Calculated properties

With r²SCAN0, of the electrons alone, at long wavelengths, we obtain for HgSiO3 [I-4] a birefringence of 0.039 and a refractive index of 1.527.
With HSE06, on the structure from r²SCAN, of the electrons alone, at long wavelengths, we obtain for triclinic V₂AgO₆ [P1̄] a birefringence of 0.627 and a refractive index of 2.623.